Computed values

| compound | symmetry | functional | remark | result |
|---|---|---|---|---|
| Sn<sub>2</sub>Ge<sub>2</sub>SSe<sub>3</sub> | Pm | r2SCAN+rVV10 | - | cell volume V 396.8 Å³; number of formula units Z 2 |
| ordered W<sub>0.25</sub>Mo<sub>0.75</sub>C | P-6m2 | AM05 | - | cell volume V 80.94 Å³; number of atoms in the cell 8 |
| Ga<sub>5</sub>N<sub>2</sub>AsSb<sub>2</sub> | R3m | r²SCAN | - | cell volume V (hexagonal axes, Z = 3) 605.1 Å³ |
| AlCuI<sub>2</sub>Br<sub>2</sub> | C2 | r2SCAN+rVV10 | - | cell volume V (12 atoms) 384.8 Å³; volume per atom 32.07 Å³ |
| BiYO<sub>4</sub> | P2/c | r2SCAN+rVV10 | - | cell volume V 155.9 Å³; number of atoms in the cell 12 |
| PtPdCo<sub>4</sub>Ni<sub>2</sub> | Pm | HSE06 | doubtful | cell volume V 103.7 Å³; number of atoms in the cell 8 |
| MoCo2B4 | Immm | r²SCAN | - | cell volume V (Z = 2) 113.4 Å³ |
| Ti<sub>4</sub>CN<sub>2</sub> | I4/mmm | PBEsol | - | cell volume V 151.3 Å³; number of formula units Z 2 |